First-principles data

According to r2SCAN meta-GGA, intermetallic Mg$_{3}$Pd$_{4}$Pt$_{2}$Cu$_{3}$ [No. 47] (no spin) has a ρ of 10.50 g cm⁻³, a cohesive energy per atom of 4.22 eV/atom and a DOS at the Fermi level of 0.20 per eV per atom.

According to r²SCAN+D3, gamma-CuBr has a ρ of 5.38 g cm⁻³. Experiment gives it a density of 5.05 g/cm³.

According to r2SCAN meta-GGA, intermetallic HfZrTi$_{2}$Al$_{2}$ [No. 187] has a ρ of 6.34 g cm⁻³, an energy relative to the most stable decomposition products of 35 meV/atom, a cohesive energy per atom of 5.12 eV/atom and a DOS at the Fermi level of 0.89 per eV per atom.

According to r2SCAN meta-GGA, BaMn2Bi2 [I4/mmm] has a ρ of 7.36 g cm⁻³ and a cohesive energy per atom of 3.16 eV/atom.

According to r²SCAN+rVV10, K4CdAs2 [R-3m] has a ρ of 2.64 g cm⁻³ and a cohesive energy per atom of 2.12 eV/atom.

At the r2SCAN meta-GGA level, LaIrSi [P213] shows a ρ of 9.05 g cm⁻³, an energy relative to the most stable decomposition products of -68 meV/atom, a cohesive energy per atom of 6.34 eV/atom and a DOS at the Fermi level of 0.31 per eV per atom.

At the r2SCAN meta-GGA level, ZnAsP [No. 33] shows a ρ of 4.44 g cm⁻³, an energy relative to the most stable decomposition products of 31 meV/atom and a cohesive energy per atom of 2.82 eV/atom.

According to DFT (PBE), Cs4Sn9 [I4mm] (no spin) has a ρ of 4.32 g cm⁻³ and a cohesive energy per atom of 2.68 eV/atom.

According to r2SCAN meta-GGA, the scandium technetium carbide Sc$_{3}$TcC$_{4}$ [No. 71] has a ρ of 5.01 g cm⁻³, an energy relative to the most stable decomposition products of 28 meV/atom, a cohesive energy per atom of 6.67 eV/atom and a DOS at the Fermi level of 0.24 per eV per atom.

At the BEEF-vdW level, intermetallic DyZrGa$_{6}$ [No. 225] shows a ρ of 7.41 g cm⁻³ and a DOS at the Fermi level of 0.30 per eV per atom.

At the r2SCAN meta-GGA level, the copper nickel sulfide Cu$_{4}$NiS$_{4}$ [No. 87] shows a ρ of 4.89 g cm⁻³, an energy relative to the most stable decomposition products of 41 meV/atom, a cohesive energy per atom of 3.84 eV/atom and a DOS at the Fermi level of 0.59 per eV per atom.

According to DFT (PBE), CaLa2C [R-3m] has a ρ of 4.40 g cm⁻³, an energy relative to the most stable decomposition products of 20 meV/atom, a cohesive energy per atom of 4.63 eV/atom and a DOS at the Fermi level of 0.82 per eV per atom.

According to r2SCAN meta-GGA, the calcium niobium oxide CaNb$_{3}$O$_{6}$ [No. 189] has a ρ of 5.11 g cm⁻³, an energy relative to the most stable decomposition products of 68 meV/atom, a cohesive energy per atom of 6.67 eV/atom and a DOS at the Fermi level of 0.30 per eV per atom.

At the r²SCAN+D4 level, YOBr [P4/nmm] shows a ρ of 5.00 g cm⁻³ and an energy relative to the most stable decomposition products of -98 meV/atom.

At the r²SCAN+rVV10 level, RbScSn2O6 [C2/m] shows a ρ of 5.16 g cm⁻³ and a cohesive energy per atom of 5.32 eV/atom.

At the DFT (PBE) level, MnP-type PtGe [Pnma] shows a ρ of 13.18 g cm⁻³, an energy relative to the most stable decomposition products of -36 meV/atom, a cohesive energy per atom of 5.10 eV/atom and a DOS at the Fermi level of 0.27 per eV per atom.